Simulation summary

Co₂PtSi₂ (P4/mbm), (100) facet, 6.6 Å film by DFT (PBEsol) -> vacuum work function 4.9 eV
LaRh3 (R-3m), (10-11) surface, ending in La over Rh by r2SCAN meta-GGA -> vacuum work function 2.6 eV
La2Rh3Ir (R-3m), (10-11) surface, ending in Rh over La by r2SCAN meta-GGA -> vacuum work function 2.9 eV
Li₆AgCd₂ (R3̄m), (101̄0) facet by r2SCAN meta-GGA -> vacuum work function 3.4 eV
ScNiAl (Cmcm), (112) facet, no spin by r2SCAN meta-GGA -> vacuum work function 3.4 eV
TiMoN2 (P4/mmm), (001) surface, ending in TiN over MoN by r2SCAN meta-GGA -> vacuum work function 3.3 eV
La2Bi (I4/mmm), (101) surface, ending in La over Bi by r²SCAN+rVV10 -> vacuum work function 2.9 eV
YbRh2Si2 (I4/mmm), (001) surface, ending in half a plane of Yb over Si by r2SCAN meta-GGA -> vacuum work function 2.3 eV
Ba₂Pt₃Ge₅ (Ibam), (101) facet by r2SCAN meta-GGA -> vacuum work function 3.5 eV
MnFeAs (P6̄2m), (101̄0) facet, 5.4 Å film by r²SCAN+rVV10 -> vacuum work function 4.4 eV
Mn4AlSnC2 (P-6m2), (11-20) surface, 7.3 Å film by DFT (PBEsol) (remark: not the ground state) -> vacuum work function 4.3 eV
TaW₅ (Cmmm), (100) facet by r2SCAN meta-GGA -> vacuum work function 4.8 eV
Cu₇In₆ (R3̄m), (101̄1) facet, 13.3 Å film by r²SCAN+D3(BJ)-ATM -> vacuum work function 4.2 eV
Sc₃AgGa₂ (P3̄m1), (011̄3) facet by r2SCAN meta-GGA -> vacuum work function 3.8 eV
TiGe₂ (Cmcm), (001) facet, terminated by a half layer of TiGe₂, with TiGe₂ beneath by r2SCAN meta-GGA -> vacuum work function 4.5 eV
Pd4GeSb (Pnma), (111) surface by r2SCAN meta-GGA -> vacuum work function 4.6 eV
PdGeO₄ (I4₁md), (100) facet by r2SCAN meta-GGA -> vacuum work function 7.7 eV
Y₇Ru₂Te₂ (Imm2), (001) facet, Te-terminated, with Y₂Te beneath by r2SCAN meta-GGA -> vacuum work function 3.7 eV
CePtAl₄Ge₂ (R3̄m), (101̄1) facet, Al-terminated, with Ge beneath by r2SCAN meta-GGA -> vacuum work function 4.8 eV
W3Si4 (I4/mmm), (112) surface by r2SCAN meta-GGA -> vacuum work function 4.2 eV
Y₂ScZn (P4mm), (110) facet, 12.1 Å film by r²SCAN+SOC -> vacuum work function 3.1 eV
Nb12MoSn3 (Pmmm), (102) surface by r2SCAN meta-GGA -> vacuum work function 3.9 eV
2-MnP₄, (100) facet, P-terminated, with P and P beneath by r2SCAN meta-GGA -> vacuum work function 5.4 eV
Ta₂V₂C₃ (C2/m), (100) facet, terminated by a half layer of C, with Ta beneath by r2SCAN meta-GGA -> vacuum work function 5.2 eV
Zr₃Te₂ (I4/mmm), (001) facet by DFT-LDA -> vacuum work function 4.3 eV
NiAu₃ (P4/mmm), (110) facet, 6.1 Å film by HSE06 hybrid DFT -> vacuum work function 5.2 eV
HfCuGe₂ (P4/nmm), (101) facet, 10.4 Å film by MS-B86bl -> vacuum work function 4.7 eV
CuGa2Te4 (I-42m), (001) surface by r2SCAN meta-GGA -> vacuum work function 4.4 eV
Pt₄Cu₃Al (I4/mmm), (112) facet by r2SCAN meta-GGA -> vacuum work function 4.9 eV
Mn₂RuSn (I4̄m2), (001) facet, terminated by a half layer of MnSn, with MnRu beneath by r2SCAN meta-GGA -> vacuum work function 4.3 eV
SrHgSn (P63mc), (10-10) surface, ending in 2 Sr over HgSn by r2SCAN meta-GGA -> vacuum work function 2.2 eV
Ba₃Al₂Sn₂ (Immm), (100) facet, 11.4 Å film by r2SCAN meta-GGA -> vacuum work function 3.1 eV